When the PbZrxTi1−xO3 (x = 0.25)/SrSnxTi1−xO3 (x = 0.75) heterojunction, strained to SrTiO3 (001) is calculated with a dielectric-dependent hybrid + SOC, the VBM of the first layer relative to the second layer is 1.658 eV, the calculated bandgap of the first layer is 2.437 eV and the calculated bandgap of the second layer is 5.517 eV.

We ran a dielectric-dependent hybrid + SOC on BaZrO3/BaZr0.25Sn0.75O3 on BaZrO3(001) and found that its VBM of the first layer relative to the second layer is 0.129 eV, its calculated bandgap of the first layer is 5.163 eV and its calculated bandgap of the second layer is 4.414 eV.

When the In0.375Al0.3125Ga0.3125P/Al0.1875Ga0.8125As0.375P0.625 heterojunction, strained to GaAs (001) is calculated with HSE06 + SOC, the VBM of the first layer relative to the second layer is -0.360 eV, the calculated bandgap of the first layer is 2.097 eV and the calculated bandgap of the second layer is 1.756 eV.

When the InxAl1−xP (x = 0.5625)/In0.3125Ga0.6875As0.8125P0.1875 heterojunction, strained to InP (001) is calculated with HSE06 + SOC, the VBM of the first layer relative to the second layer is -0.549 eV, the calculated bandgap of the first layer is 1.839 eV and the calculated bandgap of the second layer is 0.717 eV.